DFT results

With DFT-PBEsol, we obtain for Ta₂O₅ [Pmma] a cell volume of 174.0 Å³ and a number of formula units Z of 2.
Calculations on SrMn2F6 [P-31m] with DFT-r2SCAN yield a cell volume (Z = 1) of 136.7 Å³ and a volume per atom of 15.19 Å³.
With r2SCAN+rVV10, we obtain for Ag₃La₂RbTe₈ [Cm] a cell volume of 924.0 Å³ and a number of atoms in the cell of 28.
With DFT-r2SCAN, we obtain for AuRu [P-3m1] a cell volume (Z = 2) of 62.60 Å³.
With DFT-PBEsol, we obtain for Co₂YSi₂ [I4/mmm] a cell volume of 142.1 Å³ and a number of formula units Z of 2.
Calculations on SnZnF₆ [R-3] with DFT-r2SCAN yield a cell volume (hexagonal axes) of 318.8 Å³, a number of atoms in the cell of 24 and a volume per atom of 13.28 Å³.
With PBE+D3(BJ), we obtain for Hg₃TlO₂ [Pmma] a cell volume of 277.3 Å³ and a number of atoms in the cell of 12.
Calculations on Sn₂InAuLi₄ [R-3m] with PBE+D3(BJ) yield a cell volume (hexagonal axes) of 411.8 Å³ and a number of atoms in the cell of 24.
Calculations on V₂PaLi₃S₆ [C2/m] with DFT-r2SCAN yield a cell volume of 421.7 Å³ and a number of atoms in the cell of 24.
With DFT-r2SCAN, we obtain for Fe3Co2Pt4Ni [Pmm2] a cell volume (10 atoms) of 132.1 Å³.
With DFT-r2SCAN, we obtain for TcTa₇LaSr₁₅O₂₄N₈ [P1] a cell volume (Z = 1) of 821.0 Å³.
With DFT-r2SCAN, we obtain for Al₂MgS₄ [P-42m] a cell volume (7 atoms) of 152.8 Å³ and a volume per atom of 21.83 Å³.
Calculations on NiCu2Al2 [R3m] with SevenNet-l3i5 (machine-learned potential) yield a cell volume (hexagonal axes, 15 atoms) of 191.7 Å³.
With HSE06+D3, we obtain for C₁₀H₆O₆ [C2/c] a cell volume of 891.5 Å³, a number of formula units Z of 4 and a volume per atom of 10.13 Å³.
Calculations on Rh₆ThAs₄ [P-6m2] with DFT-r2SCAN yield a cell volume of 175.0 Å³ and a number of atoms in the cell of 11.
With DFT-PBEsol, we obtain for Au₄LaRbO₈ [I-4] a cell volume (28 atoms) of 401.7 Å³.